First-principles data

zinc monoselenide was studied in DFT (r2SCAN), where its highest hole effective mass in any crystal direction equals 0.652 m0 and its energy separation to the next band at the valence band maximum equals 0.00 eV. When ZnSe (F-43m) is measured, the hole mass is 0.6 m_e (zincblende).
zinc aluminum sulfide in Fd-3m was studied in DFT (r2SCAN), where its highest hole effective mass in any crystal direction equals 0.75 m0, its energy separation to the next band at the valence band maximum equals 0.40 eV, its smallest vertical gap to the next band up among states near the conduction band edge equals 0.00 eV and its closest approach in energy of the top valence band to the next lower band around the VBM equals 0.00 eV.
Within DFT (r2SCAN), Th2SnN2S2 in R-3m is found to have a highest hole effective mass in any crystal direction of 0.93 m0, a hole density-of-states effective mass of 0.64 m0, an energy separation to the next band at the valence band maximum of 1.74 eV and a closest approach in energy of the top valence band to the next lower band around the VBM of 1.19 eV.
indium monoiodide in Fm-3m was studied in r2SCAN+rVV10, where its highest hole effective mass in any crystal direction equals 0.24 m0, its energy separation to the next band at the valence band maximum equals 2.48 eV, its smallest vertical gap to the next band up among states near the conduction band edge equals 1.19 eV and its closest approach in energy of the top valence band to the next lower band around the VBM equals 2.38 eV.
Within r2SCAN+rVV10, hafnium oxysulfide in P2_13 is found to have a highest hole effective mass in any crystal direction of 1.26 m0, an energy separation to the next band at the valence band maximum of 0.00 eV, a smallest vertical gap to the next band up among states near the conduction band edge of 0.00 eV, a closest approach in energy of the top valence band to the next lower band around the VBM of 0.00 eV, an absolute CBM offset between spin channels of 0.00 eV and an energy separation between the VBM and the opposite-spin valence band edge of 0.00 eV.
Sn2OS in P4/nmm was studied in DFT (r2SCAN), where its highest hole effective mass in any crystal direction equals 2.39 m0, its energy separation to the next band at the valence band maximum equals 1.29 eV, its smallest vertical gap to the next band up among states near the conduction band edge equals 1.17 eV, its closest approach in energy of the top valence band to the next lower band around the VBM equals 0.41 eV and its ⟨mh*⟩ parallel to the layers (r²SCAN) equals 0.79 m0.
Bi2ZnTiO6 in I4mm was studied in DFT (r2SCAN), where its highest hole effective mass in any crystal direction equals 10.88 m0, its energy separation to the next band at the valence band maximum equals 0.07 eV, its smallest vertical gap to the next band up among states near the conduction band edge equals 0.50 eV and its closest approach in energy of the top valence band to the next lower band around the VBM equals 0.00 eV.
CaSb2S4 in R-3m was studied in DFT (r2SCAN), where its highest hole effective mass in any crystal direction equals 0.87 m0, its hole density-of-states effective mass equals 0.78 m0, its energy separation to the next band at the valence band maximum equals 1.54 eV and its closest approach in energy of the top valence band to the next lower band around the VBM equals 0.79 eV.
Within r2SCAN+rVV10, Ra3SnS4 in R3m is found to have a highest hole effective mass in any crystal direction of 0.73 m0, an energy separation to the next band at the valence band maximum of 1.90 eV, a smallest vertical gap to the next band up among states near the conduction band edge of 0.00 eV and a closest approach in energy of the top valence band to the next lower band around the VBM of 1.73 eV.
rutile GeO2 in P42/mnm was studied in DFT (r2SCAN), where its highest hole effective mass in any crystal direction equals 1.88 m0, its energy separation to the next band at the valence band maximum equals 0.82 eV, its smallest vertical gap to the next band up among states near the conduction band edge equals 4.07 eV and its closest approach in energy of the top valence band to the next lower band around the VBM equals 0.72 eV.
Within r2SCAN+rVV10, Hg3CdAs2I2 in Pmc2_1 is found to have a highest hole effective mass in any crystal direction of 11.37 m0, an energy separation to the next band at the valence band maximum of 0.02 eV, a smallest vertical gap to the next band up among states near the conduction band edge of 0.85 eV, a closest approach in energy of the top valence band to the next lower band around the VBM of 0.00 eV, an absolute CBM offset between spin channels of 0.00 eV and an energy separation between the VBM and the opposite-spin valence band edge of 0.00 eV.
Tl2MnTcCl6 in C2/m was studied in r2SCAN+rVV10, where its highest hole effective mass in any crystal direction equals 6.87 m0, its energy separation to the next band at the valence band maximum equals 0.19 eV, its smallest vertical gap to the next band up among states near the conduction band edge equals 0.15 eV and its closest approach in energy of the top valence band to the next lower band around the VBM equals 0.06 eV.
Within DFT (r2SCAN), ScSI in Pmmn is found to have a highest hole effective mass in any crystal direction of 1.24 m0, an energy separation to the next band at the valence band maximum of 0.35 eV, a smallest vertical gap to the next band up among states near the conduction band edge of 0.00 eV, a closest approach in energy of the top valence band to the next lower band around the VBM of 0.28 eV, an absolute CBM offset between spin channels of 0.00 eV and an energy separation between the VBM and the opposite-spin valence band edge of 0.00 eV.
Within DFT (r2SCAN), Tl2GeAs2S6 in P-3 is found to have a highest hole effective mass in any crystal direction of 2.02 m0, an energy separation to the next band at the valence band maximum of 0.33 eV, a smallest vertical gap to the next band up among states near the conduction band edge of 1.50 eV and a closest approach in energy of the top valence band to the next lower band around the VBM of 0.13 eV.
InGaS3 in R3m was studied in r2SCAN+rVV10, where its highest hole effective mass in any crystal direction equals 18.75 m0, its energy separation to the next band at the valence band maximum equals 0.21 eV, its smallest vertical gap to the next band up among states near the conduction band edge equals 2.11 eV, its closest approach in energy of the top valence band to the next lower band around the VBM equals 0.00 eV, its absolute CBM offset between spin channels equals 0.00 eV and its energy separation between the VBM and the opposite-spin valence band edge equals 0.00 eV.
Within DFT (r2SCAN), erniggliite (Tl2SnAs2S6) is found to have a highest hole effective mass in any crystal direction of 2.23 m0, an energy separation to the next band at the valence band maximum of 0.23 eV, a smallest vertical gap to the next band up among states near the conduction band edge of 1.20 eV and a closest approach in energy of the top valence band to the next lower band around the VBM of 0.11 eV.